First-principles data

[r2SCAN] monoclinic Sr2Cu(BO3)2 (space group C2/m), at 300 K: 3rd-order/2nd-order force ratio in percent for thermal displacements with classical statistics = 14, 100 × τ_4ph⁻¹/τ_total⁻¹ for heat-carrying modes = 18, percentage of lattice thermal conductivity from wave-like tunnelling = 9
[r2SCAN+rVV10] Mg2Al2Te2S3 (space group P-3m1): effective mass of electrons = 0.39 m₀
[r2SCAN+rVV10] orthorhombic TeSe2 (space group Cmmm): electron occupation of the 5s subshell per tellurium atom = 2.0, E_F-referenced center of mass of the occupied Te 5s partial DOS = -10.43 eV, electron occupation of the 5p subshell per tellurium atom = 3.7, E_F-referenced center of mass of the occupied Te 5p partial DOS = -2.66 eV, electron occupation of the 4p subshell per selenium atom = 4.2, E_F-referenced center of mass of the occupied Se 4p partial DOS = -3.07 eV
[r2SCAN] monoclinic Y4PNS2 (space group P2/m): 46 component of the elastic stiffness tensor in Voigt notation = 20.7 GPa